First-principles data

NaSc₄Se₅ (space group R3m); PBEsol; volume of the conventional unit cell (hexagonal axes, 30 atoms) 625.2 Å³; volume per atom 20.84 Å³